We ran r²SCAN on Sc6Mn2In in Immm and found that its In 5p PDOS per atom integrated over occupied states is 3.0 and its EF-referenced center of mass of the occupied In 5p partial DOS is -1.91 eV.
When AgNTe2 in Cmmm is calculated with r2SCAN+rVV10, the Ag 4d PDOS per atom integrated over occupied states is 9.8, the EF-referenced center of mass of the occupied Ag 4d partial DOS is -4.77 eV, the N 2p PDOS per atom integrated over occupied states is 3.0, the EF-referenced center of mass of the occupied N 2p partial DOS is -6.87 eV, the Te 5s PDOS per atom integrated over occupied states is 1.9 and the EF-referenced center of mass of the occupied Te 5s partial DOS is -11.25 eV.
We ran r²SCAN on Sr2Cu3As4 in P-4m2 and found that its Cu 3d PDOS per atom integrated over occupied states is 9.7, its EF-referenced center of mass of the occupied Cu 3d partial DOS is -3.29 eV, its As 4s PDOS per atom integrated over occupied states is 1.7, its EF-referenced center of mass of the occupied As 4s partial DOS is -11.32 eV, its As 4p PDOS per atom integrated over occupied states is 4.1 and its EF-referenced center of mass of the occupied As 4p partial DOS is -3.38 eV.
When Ti4CuC3 in P63/mmc is calculated with r²SCAN, the Ti 3d PDOS per atom integrated over occupied states is 2.8, the EF-referenced center of mass of the occupied Ti 3d partial DOS is -2.80 eV, the Cu 3d PDOS per atom integrated over occupied states is 9.7, the EF-referenced center of mass of the occupied Cu 3d partial DOS is -3.17 eV, the C 2p PDOS per atom integrated over occupied states is 3.4 and the EF-referenced center of mass of the occupied C 2p partial DOS is -3.31 eV.
When La6Pt13Zn4 in Im-3m is calculated with r²SCAN, the Zn 3d PDOS per atom integrated over occupied states is 10 and the EF-referenced center of mass of the occupied Zn 3d partial DOS is -7.32 eV.
When Pr2AuP2O in C2/m is calculated with r²SCAN, the Pr 5d PDOS per atom integrated over occupied states is 1.7, the EF-referenced center of mass of the occupied Pr 5d partial DOS is -3.90 eV, the Au 5d PDOS per atom integrated over occupied states is 9.5, the EF-referenced center of mass of the occupied Au 5d partial DOS is -5.65 eV, the P 3p PDOS per atom integrated over occupied states is 3.8 and the EF-referenced center of mass of the occupied P 3p partial DOS is -3.49 eV.
When TlInBrCl in R3m is calculated with r2SCAN+rVV10, the Tl 6s PDOS per atom integrated over occupied states is 1.9, the centre of gravity of the occupied Tl 6s states with respect to the top of the valence band is -4.56 eV, the Tl 6p PDOS per atom integrated over occupied states is 0.8, the In 5s PDOS per atom integrated over occupied states is 1.9, the centre of gravity of the occupied In 5s states with respect to the top of the valence band is -2.69 eV and the In 5p PDOS per atom integrated over occupied states is 0.8.
We ran r²SCAN on TiCrSi2 in Pbam and found that its Ti 3d PDOS per atom integrated over occupied states is 3.0, its EF-referenced center of mass of the occupied Ti 3d partial DOS is -2.20 eV, its Cr 3d PDOS per atom integrated over occupied states is 5.5, its EF-referenced center of mass of the occupied Cr 3d partial DOS is -2.17 eV, its Si 3p PDOS per atom integrated over occupied states is 2.9 and its EF-referenced center of mass of the occupied Si 3p partial DOS is -3.99 eV.
We ran r2SCAN+U on Na2Mn(PO4)F in P21/c and found that its Mn 3d PDOS per atom integrated over occupied states is 5.2, its centre of gravity of the occupied Mn 3d states with respect to the top of the valence band is -1.98 eV, its P 3p PDOS per atom integrated over occupied states is 1.1, its centre of gravity of the occupied P 3p states with respect to the top of the valence band is -5.90 eV, its O 2p PDOS per atom integrated over occupied states is 5.1 and its centre of gravity of the occupied O 2p states with respect to the top of the valence band is -3.66 eV.
We ran r²SCAN on Ca4Mg4O(PO4)4F3 in C2 and found that its P 3p PDOS per atom integrated over occupied states is 1.0, its centre of gravity of the occupied P 3p states with respect to the top of the valence band is -4.59 eV, its O 2p PDOS per atom integrated over occupied states is 5.2, its centre of gravity of the occupied O 2p states with respect to the top of the valence band is -2.22 eV, its F 2p PDOS per atom integrated over occupied states is 5.8 and its centre of gravity of the occupied F 2p states with respect to the top of the valence band is -3.50 eV.
When Sr3GaAlGe2 in Imm2 is calculated with r²SCAN, the Ga 4s PDOS per atom integrated over occupied states is 1.2, the EF-referenced center of mass of the occupied Ga 4s partial DOS is -6.80 eV, the Ga 4p PDOS per atom integrated over occupied states is 2.6, the EF-referenced center of mass of the occupied Ga 4p partial DOS is -2.59 eV, the Al 3p PDOS per atom integrated over occupied states is 2.5 and the EF-referenced center of mass of the occupied Al 3p partial DOS is -2.82 eV.
We ran r²SCAN on Co3Te4 in C2/m and found that its Co 3d PDOS per atom integrated over occupied states is 7.9, its EF-referenced center of mass of the occupied Co 3d partial DOS is -1.95 eV, its Te 5s PDOS per atom integrated over occupied states is 1.8, its EF-referenced center of mass of the occupied Te 5s partial DOS is -12.01 eV, its Te 5p PDOS per atom integrated over occupied states is 4.3 and its EF-referenced center of mass of the occupied Te 5p partial DOS is -3.88 eV.
When V2NiAu in P4/mmm is calculated with r²SCAN, the V 3d PDOS per atom integrated over occupied states is 4.0, the EF-referenced center of mass of the occupied V 3d partial DOS is -1.56 eV, the Ni 3d PDOS per atom integrated over occupied states is 8.8, the EF-referenced center of mass of the occupied Ni 3d partial DOS is -1.96 eV, the Au 5d PDOS per atom integrated over occupied states is 9.5 and the EF-referenced center of mass of the occupied Au 5d partial DOS is -5.82 eV.
We ran r²SCAN on Co2Ni5Pt2 in C2/m and found that its Co 3d PDOS per atom integrated over occupied states is 7.7, its EF-referenced center of mass of the occupied Co 3d partial DOS is -2.93 eV, its Ni 3d PDOS per atom integrated over occupied states is 8.8, its EF-referenced center of mass of the occupied Ni 3d partial DOS is -2.28 eV, its Pt 5d PDOS per atom integrated over occupied states is 9.0 and its EF-referenced center of mass of the occupied Pt 5d partial DOS is -4.07 eV.
When Hf2SnF11 in Ibam is calculated with r²SCAN, the F 2p PDOS per atom integrated over occupied states is 5.5 and the centre of gravity of the occupied F 2p states with respect to the top of the valence band is -5.14 eV.
We ran r2SCAN+U on CuCoF4 in I4/mcm and found that its Cu 3d PDOS per atom integrated over occupied states is 9.1, its centre of gravity of the occupied Cu 3d states with respect to the top of the valence band is -1.61 eV, its Co 3d PDOS per atom integrated over occupied states is 7.1, its centre of gravity of the occupied Co 3d states with respect to the top of the valence band is -2.35 eV, its F 2p PDOS per atom integrated over occupied states is 5.7 and its centre of gravity of the occupied F 2p states with respect to the top of the valence band is -3.97 eV.
When LaSnGe in Cmcm is calculated with r²SCAN, the Sn 5p PDOS per atom integrated over occupied states is 2.6, the EF-referenced center of mass of the occupied Sn 5p partial DOS is -2.16 eV, the Ge 4s PDOS per atom integrated over occupied states is 1.4, the EF-referenced center of mass of the occupied Ge 4s partial DOS is -8.04 eV, the Ge 4p PDOS per atom integrated over occupied states is 2.7 and the EF-referenced center of mass of the occupied Ge 4p partial DOS is -2.21 eV.
We ran r²SCAN on Mg6NbGa12 in R-3 and found that its Nb 4d PDOS per atom integrated over occupied states is 4.5, its EF-referenced center of mass of the occupied Nb 4d partial DOS is -2.19 eV, its Ga 4s PDOS per atom integrated over occupied states is 1.3, its EF-referenced center of mass of the occupied Ga 4s partial DOS is -5.92 eV, its Ga 4p PDOS per atom integrated over occupied states is 2.3 and its EF-referenced center of mass of the occupied Ga 4p partial DOS is -3.68 eV.
We ran r²SCAN on Ba2RuIrGa6 in Fm-3m and found that its Ga 4s PDOS per atom integrated over occupied states is 1.3, its EF-referenced center of mass of the occupied Ga 4s partial DOS is -6.71 eV, its Ga 4p PDOS per atom integrated over occupied states is 2.1 and its EF-referenced center of mass of the occupied Ga 4p partial DOS is -3.18 eV.
When Rb2RhTe3O12 in R-3m is calculated with r²SCAN, the Te 5p PDOS per atom integrated over occupied states is 1.2, the centre of gravity of the occupied Te 5p states with respect to the top of the valence band is -6.91 eV, the O 2p PDOS per atom integrated over occupied states is 4.9 and the centre of gravity of the occupied O 2p states with respect to the top of the valence band is -3.65 eV.
We ran r2SCAN+rVV10 on Rb3K4AgCl8 in C2/m and found that its Cl 3p PDOS per atom integrated over occupied states is 5.8 and its centre of gravity of the occupied Cl 3p states with respect to the top of the valence band is -1.53 eV.
When ScOsGe2 in Pbam is calculated with r²SCAN, the Ge 4p PDOS per atom integrated over occupied states is 2.9 and the EF-referenced center of mass of the occupied Ge 4p partial DOS is -3.84 eV.
We ran r²SCAN on TiVW in P-1 and found that its Ti 3d PDOS per atom integrated over occupied states is 2.9, its EF-referenced center of mass of the occupied Ti 3d partial DOS is -1.24 eV, its V 3d PDOS per atom integrated over occupied states is 3.9, its EF-referenced center of mass of the occupied V 3d partial DOS is -1.37 eV, its W 5d PDOS per atom integrated over occupied states is 5.1 and its EF-referenced center of mass of the occupied W 5d partial DOS is -2.34 eV.
When NaLiYCl5 in C2/c is calculated with r2SCAN+rVV10, the Y 4d PDOS per atom integrated over occupied states is 1.6, the Cl 3p PDOS per atom integrated over occupied states is 5.6 and the centre of gravity of the occupied Cl 3p states with respect to the top of the valence band is -1.06 eV.